Calculated properties

Task: estimate the PBE0 result for Bi2SiO5 [Cmc21, No. 36].
Answer: conventional cell volume (Z = 4) 449.9 Å³